compound	space group	functional	result
tetragonal NbLaO4	I4_1/a, no. 88	HSE	cell volume (Z = 4) 337.8 Å³
Ba2NI	R-3m	GGA-PBE	conventional cell volume (hexagonal axes) 387.2 Å³; number of formula units Z 3